DFT results

Calculations on tetragonal Mg₆RuS₆O₂ [No. 139] with r²SCAN+rVV10 yield a net spin moment of 0.1 μ_B/atom.

With r²SCAN+rVV10, we obtain for SrMgI4 [P2/m] an average electron effective mass of 0.40 m₀.

Calculations on double perovskite LiLa₂OsO₆ with r2SCAN meta-GGA yield a ΔE_f of -2.7 eV/atom.

With r2SCAN meta-GGA, we obtain for In4HgS3 [P2/c] a mass density of 6.604 g/cc, an average distance from each atom to its closest neighbor of 2.786 Å, an a-axis lattice constant of 7.051 Å, a lattice constant b of 8.314 Å, a lattice parameter c of 6.879 Å and a conventional unit-cell parameter β of 109.5 deg.

Calculations on tetragonal Zr₅GaSb₂ [No. 140] with r2SCAN meta-GGA yield a Zr-4d N(E_F) per eV per Zr atom of 0.71, a Ga-4s N(E_F) per eV per Ga atom of 0.004, a Ga-4p N(E_F) per eV per Ga atom of 0.12, a Sb-5s N(E_F) per eV per Sb atom of 0.008 and a Sb-5p N(E_F) per eV per Sb atom of 0.072.

Calculations on monoclinic BiMoS [No. 12] with r²SCAN+rVV10 yield a ΔE_f of -0.4 eV/atom.

Calculations on Sr4RhNbO8 [Cmmm] with r2SCAN meta-GGA yield a highest LO frequency of the IR-active modes of 781 1/cm.

Calculations on hexagonal NbWIr₆ [No. 187] with r2SCAN meta-GGA yield an abs. cross section per particle volume (small sphere in water, 400–700 nm) of 5.9 μm²/μm³ and an abs. cross section per particle volume (small sphere in water, 700–1350 nm) of 3.3 μm²/μm³.

With r2SCAN meta-GGA, we obtain for Ca2Pt7InP3 [I-4m2] a N(E_F) of 0.31 per eV per atom.

With r²SCAN+rVV10, we obtain for CdZn4Te5 [P3m1] (at 300 K) a frequency at which the normalised accumulated lattice thermal conductivity for 100 nm crystallites reaches 50% of 49 1/cm and a frequency at which the normalised accumulated lattice thermal conductivity for 100 nm crystallites reaches 90% of 96 1/cm.

Calculations on hexagonal LaZn₃Sb₃ [No. 194] with r²SCAN+rVV10 yield an electron density-of-states effective mass of 1.5 m₀, an effective density of states at the conduction band edge at room temperature of 4.6e+19 cm⁻³, a spacing of the two lowest CBs of 0.00 eV, a hole effective mass m_p* of 0.37 m₀, a hole density-of-states effective mass of 0.60 m₀ and a valence band effective density of states N_v at room temperature of 1.2e+19 cm⁻³.

Calculations on the (10-13) surface of U2Os3Si [P63/mmc] with r2SCAN meta-GGA yield a specific surface energy of 2.1 J m-2.

With r2SCAN meta-GGA, we obtain for tetragonal MgPt₆Ga [No. 123] (remark: metallic, and in good metals electrons carry most of the heat) an electronic part of the thermal conductivity at room temperature derived from the electrical resistivity via the W–F law of 32 W/m-K, a K/G of 2.61, a v_l of 4.39 km s⁻¹, a transverse sound velocity of 2.21 km s⁻¹, a Debye-averaged speed of sound of 2.48 km s⁻¹, a Θ_D of 299 K and a minimum lattice contribution to the thermal conductivity of 0.80 W/m-K.

With HSE06 hybrid DFT, we obtain for orthorhombic LuInO₃ [No. 62] a computed smallest valence-to-conduction band separation at the same k-point of 4.11 eV and a computed fundamental gap including spin–orbit effects of 4.10 eV.

With r²SCAN+SOC, we obtain for the (110) surface plane of tetragonal Y₅Bi₄S [No. 87] (20.4 Å thick film) (remark: doubtful: it includes the strain energy of another functional's geometry) a specific surface energy of 0.8 J m-2.

With r2SCAN meta-GGA, we obtain for monoclinic La₃Zn₂Si₄ [No. 12] a La-5d N(E_F) per eV per La atom of 0.67, a La-4f N(E_F) per eV per La atom of 0.063, a Zn-3d N(E_F) per eV per Zn atom of 0.009 and a Si-3p N(E_F) per eV per Si atom of 0.096.

With r²SCAN+rVV10, we obtain for tetragonal Sr₈Bi₄OF₂ [No. 139] a shear modulus of elasticity of 28.3 GPa, a Young's modulus of 69.8 GPa, a Poisson's ratio of 0.23, a mass density of 5.95 g/cc, a bulk modulus B of 43.3 GPa and a universal anisotropy index (5G_V/G_R + K_V/K_R − 6) of 0.27.

Calculations on tetragonal Y₅Ru₂Pt [No. 140] with r2SCAN meta-GGA yield a N(E_F) of 0.76 per eV per atom.

With PBEsol+SOC, we obtain for tetragonal Mg₂SiTe₄ [No. 121] (remark: doubtful: it includes the strain energy of another functional's geometry) a ΔE_f of -0.4 eV/atom.

Calculations on TaGeSb [P4/nmm] (gap: HSE06, wavelength: 365, period: 100, width: 30, height: 150) with Meep, on PBEsol yield a WGP ER (λ = 365 nm) of 49.3 dB and a wire-grid polarizer transmittance at 365 nm of 59 %.

Calculations on tetragonal MgHgSn₂As₄ [No. 82] (at T = 300 K) with r²SCAN+rVV10 yield a phononic part of the thermal conductivity for heat flow along the crystallographic a axis of 2.5 W/m-K, a κ_ph ∥ b of 2.5 W/m-K and a lattice thermal conductivity along the c axis of 2.0 W/m-K.

Calculations on cubic CoGa(110) grown on cubic NbIr₃(110) with r²SCAN+rVV10 yield an interface separation energy of 4.68 J m-2, a d_min (film–substrate) of 2.56 Å and a contact potential of 0.367 eV.

With r2SCAN meta-GGA, we obtain for orthorhombic SmIr₂B₂ [No. 70] a λ at the reflectance dip of 680 nm and a reflectance at the local minimum of the reflection spectrum of 35 %.

Calculations on trigonal MoZr₂C₃ [No. 156] with HSE06 hybrid DFT yield a lowest q = 0 optical phonon frequency ν_opt (minus sign if imaginary) of 72.36 1/cm.